DFT results

Bi4O4Se3 (Cm), (20-1) surface
functional: DFT-r2SCAN
remark: may be polar
surface energy: 0.43 J/m²

Ga2SnGeS6(0 0 1) surface (Fdd2)
functional: r2SCAN+rVV10
remark: may be polar
surface energy: 0.42 J/m²